Computed values

PBEsol+DMFT run on (110) ScPdNiGa surface [F-43m], 4.3 Å film finished: electronic heat capacity coefficient γ = 4.512 mJ/(mol K²)
PBEsol+DMFT run on MgMnZn2N [P4/mmm], on the lattice of MgMnNi2N finished: electronic heat capacity coefficient γ = 32.775 mJ/(mol K²)
PBEsol+DMFT run on Cr4Fe3Ni [P-4m2] finished: electronic heat capacity coefficient γ = 33.168 mJ/(mol K²)
PBEsol+DMFT run on (100) Ta4Mo surface [I4/m], 7.3 Å film finished: electronic heat capacity coefficient γ = 11.795 mJ/(mol K²)
PBEsol+DMFT run on VRu3 [Pm-3m] finished: electronic heat capacity coefficient γ = 13.124 mJ/(mol K²)
PBEsol+DMFT run on ZrTaNb6 [Amm2], +2.4% shear strain between [001] and [010] finished: electronic heat capacity coefficient γ = 32.088 mJ/(mol K²)
PBEsol+DMFT run on CoPtNiSi3 [Pmm2], -2.4% uniaxial strain along [100] finished: electronic heat capacity coefficient γ = 8.730 mJ/(mol K²)
PBEsol+DMFT run on L21 ZrPd2Al finished: electronic heat capacity coefficient γ = 6.240 mJ/(mol K²)
PBEsol+DMFT run on V2Pt3S4Se6 [P3m1], +1.5% biaxial strain in the (0001) plane, other dimensions held finished: electronic heat capacity coefficient γ = 134.46 mJ/(mol K²)
PBEsol+DMFT run on Mn3Ge [P63/mmc] finished: electronic heat capacity coefficient γ = 75.12 mJ/(mol K²); vs experimental value: Mn3Ge (phase not stated): Sommerfeld coefficient = 22.48 mJ/(mol K²) (single crystal, fit over 2-15 K, low-temperature specific heat)
PBEsol+DMFT run on V2MoGe6 [C222], (001) surface, 6.6 Å film finished: electronic heat capacity coefficient γ = 64.332 mJ/(mol K²)
PBEsol+DMFT run on Hf2FeSi [Cmcm] finished: electronic heat capacity coefficient γ = 8.044 mJ/(mol K²)
PBEsol+DMFT run on TiCl2I [Cmcm] finished: electronic heat capacity coefficient γ = 16.096 mJ/(mol K²)
PBEsol+DMFT run on PdNi4Ag [F-43m] finished: electronic heat capacity coefficient γ = 114.96 mJ/(mol K²)
PBEsol+DMFT run on V4AgS8 [I-4m2] finished: electronic heat capacity coefficient γ = 58.49 mJ/(mol K²)
PBEsol+DMFT run on Ta6FeC3S6 [C2/m] finished: electronic heat capacity coefficient γ = 18.08 mJ/(mol K²)